Simulation summary

HSE06 hybrid DFT gives orthorhombic CuMnIrS4 [No. 74] a theoretical E_gap of 0.00 eV. HSE06 hybrid DFT gives orthorhombic NaTl3Nb4O9(PO4)2 [No. 40] a theoretical E_gap of 3.73 eV. HSE06 hybrid DFT gives monoclinic Rb2Pb3Br8 [No. 12] a theoretical E_gap of 3.87 eV. r²SCANh predicts that rhombohedral Al7PAs2Sb4 [No. 160] has a theoretical E_gap of 1.22 eV. HSE06 hybrid DFT predicts that La3As2P [Immm] has a theoretical E_gap of 0.00 eV. HSE06 hybrid DFT gives orthorhombic Hf5ZrGa2N2 [No. 38] a theoretical E_gap of 0.00 eV. r2SCAN meta-GGA gives rhombohedral K3In3RuO8 [No. 166] a theoretical E_gap of 0.46 eV. HSE06 hybrid DFT gives monoclinic Cu3TiBr2F6 [No. 12] a theoretical E_gap of 0.40 eV.